DFT results

1. rutile SnO₂ [#136], -2.4% biaxial strain in the (001) plane: GGA-PBEsol conduction-band effective mass 0.18 m₀ [lab value: unstrained SnO2 (P42/mnm): electron mass 0.3 m_e (density-of-states)]
2. CaAl₂As₂ [#166]: r2SCAN+rVV10 conduction-band effective mass 0.35 m₀